formula; space group; functional; result
aluminium nitride (AlN); No. 216; PBE; unit cell volume (Z = 4) 85.19 Å³
RhIr₃; No. 221; r²SCAN; "unit cell volume 56.27 Å³; number of atoms in the cell 4"